DFT results

DFT (PBEsol) predicts that CaAu₅Ge₂ (Immm, #71) has a volume of the unit cell (Z = 2) of 311.4 Å³. r2SCAN meta-GGA gives FeRuSi₃ (P2₁/c, #14) a volume of the unit cell (Z = 8) of 507.2 Å³ and a volume per atom of 12.68 Å³. r2SCAN meta-GGA predicts that Ca2PdSn (P4/mmm) has a volume of the unit cell (Z = 1) of 98.61 Å³ and a volume per atom of 24.65 Å³. r2SCAN meta-GGA gives Fe₄Co₂GaBi₂ (Cmcm, #63) a volume of the unit cell (Z = 4) of 596.2 Å³ and a volume per atom of 16.56 Å³. r2SCAN meta-GGA predicts that K₃LiMgMn₂Zn₇InP₉ (Cm, #8) has a volume of the unit cell (48 atoms) of 996.0 Å³ and a volume per atom of 20.75 Å³. r2SCAN+U gives Co₂O(PO₄) (I4₁/amd, #141) a volume of the unit cell (Z = 4) of 347.2 Å³. HSE12s gives LuAg₂GaS₄ (I4̄, #82) a volume of the unit cell (16 atoms) of 385.1 Å³ and a volume per atom of 24.07 Å³. r2SCAN meta-GGA predicts that CuMg₂GaS₄ (I4̄, #82) has a volume of the unit cell (Z = 2) of 329.2 Å³. r2SCAN meta-GGA gives Fe₅Ni₂Ir (I4/mmm, #139) a volume of the unit cell (16 atoms) of 194.9 Å³. r2SCAN meta-GGA gives La₂ZnAl₃ (R3̄m, #166) a volume of the unit cell (hexagonal axes) of 394.9 Å³ and a number of atoms in the cell of 18. r2SCAN+D4 predicts that Nb₂Te (P4/nmm, #129) has a volume of the unit cell (Z = 2) of 130.8 Å³. HSE06 hybrid DFT predicts that NaIBr2 (P63/mmc) has a volume of the unit cell (8 atoms) of 308.7 Å³.